Simulation summary

r2SCAN run on silver zinc phosphate in P2₁/c, #14, (10-2) surface finished: E_surf = 0.51 J/m^2
r2SCAN run on Li₂Cu₂TeO₆ in C2/m, #12, (001) surface, top layer a half-occupied layer of Li, then 2 O, pattern: 2 of 2 that end so finished: E_surf = 0.60 J/m^2
r2SCAN run on ScHf₄N₄ in I4/m, #87, (001) surface, 6.7 Å film finished: E_surf = 1.64 J/m^2
r2SCAN run on monoclinic thallium gallium diselenide, (111) surface (remark: perhaps lowered by a distortion) finished: E_surf = 0.23 J/m^2
r2SCAN run on CuAl3Sb2Te2 in P-4m2, (100) surface (remark: may be polar) finished: E_surf = 0.58 J/m^2
r2SCAN run on AlVO₃ in R-3, #148, (11-23) surface finished: E_surf = 1.77 J/m^2
r2SCAN run on InAl₄P₂As₃ in Imm2, #44, (100) surface, 6.0 Å film finished: E_surf = 0.90 J/m^2
r2SCAN run on CaMgAg in Pnma, #62, (101) surface, top layer CaAg, then Ca finished: E_surf = 0.70 J/m^2